First-principles data

| crystal | space group | theory | net magnetic moment [μB/formula unit] |
|---|---|---|---|
| AgI | P-6m2 | r2SCAN+rVV10 | 0.00 |